Calculated properties

According to r²SCAN, stolzite (PbWO4) has a mass per unit volume of 8.35 g/cm^3, an E_hull (compound itself excluded from the hull) of -66 meV atom⁻¹ and a cohesive energy per atom of 5.75 eV atom⁻¹. In experiments on PbWO4 (I41/a), the density is 8.28 g/cm³ (tetragonal).
According to r2SCAN+rVV10, orthorhombic Nd(OH)3·2H2O (space group Pnma, #62) has a mass per unit volume of 3.58 g/cm^3 and an E_hull (compound itself excluded from the hull) of 13 meV atom⁻¹.
According to GGA-PBE, Ni2S5 (space group P21) has a mass per unit volume of 2.51 g/cm^3, an E_hull (compound itself excluded from the hull) of 49 meV atom⁻¹ and a cohesive energy per atom of 3.75 eV atom⁻¹.
At the r²SCAN level, hexagonal EuScNbB6 (space group P6mm, #183) shows a mass per unit volume of 6.19 g/cm^3, a cohesive energy per atom of 6.22 eV atom⁻¹ and a N(EF) of 0.47 per eV per atom.
At the r²SCAN level, rhombohedral KIO3 shows a mass per unit volume of 3.98 g/cm^3 and a cohesive energy per atom of 3.11 eV atom⁻¹. Measurements on KIO3 (triclinic, P1) find a density of 3.89 g/cm³.
At the r²SCAN level, NaSrLaH6 (space group P3) shows a mass per unit volume of 3.39 g/cm^3, an E_hull (compound itself excluded from the hull) of 5 meV atom⁻¹ and a cohesive energy per atom of 2.90 eV atom⁻¹.
According to r²SCAN, hcp Sr (space group P63/mmc, #194) has a mass per unit volume of 2.55 g/cm^3. As measured, Sr (P63/mmc) has a density of 2.55 g/cm³ (hcp, 521 K, X-ray).
According to r2SCAN+U, tetragonal LiWF5 (space group P4/n, #85) has a mass per unit volume of 4.97 g/cm^3.
According to r²SCAN, AcRhSi (space group P4/nmm) has a mass per unit volume of 7.94 g/cm^3, an E_hull (compound itself excluded from the hull) of 94 meV atom⁻¹, a cohesive energy per atom of 5.47 eV atom⁻¹ and a N(EF) of 0.29 per eV per atom.
At the r2SCAN+U+rVV10 level, trigonal KVWBr6 (space group P3, #143) shows a mass per unit volume of 4.30 g/cm^3 and an E_hull (compound itself excluded from the hull) of 27 meV atom⁻¹.
At the r2SCAN+rVV10 level, triclinic Li2Hg3S4 (space group P-1, #2) shows a mass per unit volume of 6.38 g/cm^3, an E_hull (compound itself excluded from the hull) of 25 meV atom⁻¹ and a cohesive energy per atom of 2.61 eV atom⁻¹.
At the r²SCAN level, monoclinic K2P4O11 (space group C2, #5) shows a mass per unit volume of 2.22 g/cm^3 and a cohesive energy per atom of 5.04 eV atom⁻¹.
According to r2SCAN+rVV10, rhombohedral TlSbSe2 (space group R3m, #160) has a mass per unit volume of 7.07 g/cm^3, an E_hull (compound itself excluded from the hull) of 17 meV atom⁻¹ and a cohesive energy per atom of 3.01 eV atom⁻¹.
At the r2SCAN+D4 level, triclinic PO2Cl3 (space group P-1, #2) shows a mass per unit volume of 2.09 g/cm^3 and an E_hull (compound itself excluded from the hull) of 186 meV atom⁻¹.
According to r²SCAN, hexagonal Au3In2Bi (space group P63mc, #186) has a mass per unit volume of 12.09 g/cm^3, a cohesive energy per atom of 3.03 eV atom⁻¹ and a N(EF) of 0.43 per eV per atom.
According to r²SCAN, MgVMnH6 (space group P4/nmm) (no spin) has a mass per unit volume of 3.85 g/cm^3, a cohesive energy per atom of 2.72 eV atom⁻¹ and a N(EF) of 0.379 per eV per atom.
According to LDA, trigonal NaSrBiF6 (space group P3, #143) has a mass per unit volume of 6.19 g/cm^3.
At the r²SCAN level, tetragonal Ta5Ni4P4 (space group I4/m, #87) shows a mass per unit volume of 12.25 g/cm^3, an E_hull (compound itself excluded from the hull) of -68 meV atom⁻¹, a cohesive energy per atom of 6.38 eV atom⁻¹ and a N(EF) of 0.35 per eV per atom.
According to r2SCAN+rVV10, tetragonal Rb2PdI6 (space group I4/mmm, #139) has a mass per unit volume of 4.96 g/cm^3, an E_hull (compound itself excluded from the hull) of 12 meV atom⁻¹ and a cohesive energy per atom of 2.49 eV atom⁻¹.
At the r2SCAN+rVV10 level, orthorhombic Rb4AgPbBi2 (space group Pma2, #28) shows a mass per unit volume of 5.46 g/cm^3, an E_hull (compound itself excluded from the hull) of 49 meV atom⁻¹, a cohesive energy per atom of 2.21 eV atom⁻¹ and a N(EF) of 0.11 per eV per atom.
At the r²SCAN level, triclinic Cu3Fe3Ge2S10 (space group P1, #1) shows a mass per unit volume of 3.86 g/cm^3, an E_hull (compound itself excluded from the hull) of 69 meV atom⁻¹ and a cohesive energy per atom of 3.92 eV atom⁻¹.
At the r2SCAN+rVV10 level, Zr2BI2 (space group P-3m1) shows a mass per unit volume of 6.17 g/cm^3, an E_hull (compound itself excluded from the hull) of -7 meV atom⁻¹, a cohesive energy per atom of 5.23 eV atom⁻¹ and a N(EF) of 0.28 per eV per atom.
According to r2SCAN+rVV10, tetragonal Na2Ba2OTe2 (space group I4/mmm, #139) has a mass per unit volume of 4.73 g/cm^3, an E_hull (compound itself excluded from the hull) of 20 meV atom⁻¹ and a cohesive energy per atom of 3.97 eV atom⁻¹.
At the r²SCAN level, VRu (space group Pmma) shows a mass per unit volume of 9.40 g/cm^3, an E_hull (compound itself excluded from the hull) of 6 meV atom⁻¹, a cohesive energy per atom of 5.81 eV atom⁻¹ and a N(EF) of 0.44 per eV per atom.
According to rev-vdW-DF2, Bi2TiO5 (space group I4mm) has a mass per unit volume of 6.57 g/cm^3 and an E_hull (compound itself excluded from the hull) of 164 meV atom⁻¹.
According to r2SCAN+U, hexagonal Mn3(CO3)F5 (space group P-62m, #189) has a mass per unit volume of 3.86 g/cm^3, an E_hull (compound itself excluded from the hull) of 182 meV atom⁻¹ and a N(EF) of 0.11 per eV per atom.
According to GGA-PBEsol, tetragonal K3Rh6Ge2Sb4 (space group I4/mmm, #139) has a mass per unit volume of 6.56 g/cm^3 and a N(EF) of 0.28 per eV per atom.
According to GGA-PBEsol, Mg4AgAu3Sb4 (space group P-43m) has a mass per unit volume of 7.917 g/cm^3, a mean nearest-neighbour (NN) spacing of 2.775 Å, a unit cell dimension a of 6.456 Å, an average distance from Ag to its 8 nearest neighbors of 2.810 Å and an average distance from Au to its 8 nearest neighbors of 2.791 Å.
At the r²SCAN level, trigonal Au4Ti5N4 (space group P-3m1, #164) shows a mass per unit volume of 11.03 g/cm^3, an E_hull (compound itself excluded from the hull) of 37 meV atom⁻¹, a cohesive energy per atom of 5.60 eV atom⁻¹ and a N(EF) of 0.39 per eV per atom.
At the r²SCAN level, rhombohedral CoWN2 (space group R3m, #160) shows a mass per unit volume of 11.64 g/cm^3, an E_hull (compound itself excluded from the hull) of 52 meV atom⁻¹ and a cohesive energy per atom of 5.87 eV atom⁻¹.
According to GGA-PBE, monoclinic Ca2TaN3 (space group C2/m, #12) has a mass per unit volume of 6.44 g/cm^3, an E_hull (compound itself excluded from the hull) of 45 meV atom⁻¹ and a cohesive energy per atom of 5.85 eV atom⁻¹.
According to r²SCAN, tetragonal K3La2Ir2O12 (space group P-4, #81) has a mass per unit volume of 5.29 g/cm^3, an E_hull (compound itself excluded from the hull) of 97 meV atom⁻¹, a cohesive energy per atom of 4.80 eV atom⁻¹ and a N(EF) of 0.37 per eV per atom.